DFT results

1. NaLiWO4 in Cmcm: r2SCAN meta-GGA density 4.86 g/cm^3, energy relative to competing phases 80 meV atom⁻¹, cohesive energy per atom 5.44 eV atom⁻¹
2. tetragonal CrSe (chromium(II) selenide) in P4_2/mmc: r2SCAN+rVV10 electron density-of-states effective mass 1.04 m0, minimum directional electron effective mass 0.42 m0, effective electron mass mn* in the direction of largest mass 0.79 m0, splitting between the lowest and next conduction bands at the conduction band minimum 1.50 eV, valence-band DOS effective mass 1.02 m0, smallest principal effective mass of holes 0.63 m0
3. trigonal TlTiS2 in P-3m1: r2SCAN with the coupling to phonons γ (r2SCAN) 8.55 mJ/(mol K²)
4. tetragonal NiFeF6 in P4/mmm: r2SCAN+U density 3.48 g/cm^3, energy relative to competing phases 68 meV atom⁻¹, total DOS at the Fermi energy 0.12 per eV per atom
5. monoclinic SrGdCrO4 in C2/m: r2SCAN meta-GGA net spin moment 1.0 Bohr magnetons per atom
6. rhombohedral BiSbTe3 in R3m, ultrathin sheet, 2 layers: PET-MAD-S 1.6+D3(BJ) (machine-learned potential) cleavage energy Ecl 0.4 J m-2
7. cubic NaLiMgSn in F-43m: r2SCAN meta-GGA density 3.34 g/cm^3, energy relative to competing phases 11 meV atom⁻¹, cohesive energy per atom 2.24 eV atom⁻¹
8. KCuO2 in Cmcm: r2SCAN meta-GGA density 3.24 g/cm^3, energy relative to competing phases -95 meV atom⁻¹, cohesive energy per atom 3.77 eV atom⁻¹
9. Li4Mn5O9 in P1: r2SCAN meta-GGA density 4.50 g/cm^3, energy relative to competing phases 33 meV atom⁻¹, cohesive energy per atom 4.80 eV atom⁻¹, total DOS at the Fermi energy 0.07 per eV per atom
10. tetragonal Cu3AsS4: r2SCAN meta-GGA (remark: without LO-TO splitting) highest Γ-point phonon frequency 331 1/cm
11. cubic YHg in Pm-3m: r2SCAN meta-GGA E_form -0.6 eV atom⁻¹
12. tetragonal RbMnCrS2 in I-4m2: r2SCAN meta-GGA net spin moment 2.0 Bohr magnetons per atom
13. γ-molybdenum monocarbide, +0.75% uniaxial strain along [11-20]: GGA-PBEsol cell volume per atom 10 Å^3/atom
14. Zr3Te in I-4: r2SCAN meta-GGA net spin moment 0.0 Bohr magnetons per atom
15. Ca3GeN in Pm-3m: GGA-PBEsol electron-phonon resistivity at 300 K 69 μΩ cm
16. orthorhombic Fe3CoB2 in Fmm2, (110) slab, 7.0 Å film: DFT-LDA average nearest-neighbor distance 2.013 angstrom, distance between the top and bottom atomic planes of the slab 6.264 angstrom, shortest interatomic contact 1.913 angstrom
17. cubic YPd2Cd in Fm-3m: r2SCAN meta-GGA shear modulus 26 GPa, Young's modulus 72 GPa
18. orthorhombic LiMnS2 in Pnnm: r2SCAN+rVV10 computed minimum direct energy gap 1.27 eV
19. akimotoite (MgSiO3) in R-3, at 12 GPa: BLYP electron band mass 0.42 m0
20. orthorhombic WIrBeB3 in Pmc2_1: r2SCAN meta-GGA shear modulus 188.8 GPa, Young's modulus 459 GPa
21. orthorhombic Sr2Cu3O5 in Immm: r2SCAN meta-GGA computed band-gap energy 0.5 eV
22. hexagonal ZrFe6Sn6 in P6/mmm: GGA-PBE net spin moment 0.0 Bohr magnetons per atom
23. tetragonal LaScSb in I4/mmm: r2SCAN+rVV10 density 5.91 g/cm^3, energy relative to competing phases -33 meV atom⁻¹, cohesive energy per atom 4.79 eV atom⁻¹
24. rhombohedral ordered Ga0.5Sc0.5N in R-3m: PET-MAD-S 1.6 (machine-learned potential) compression modulus 229 GPa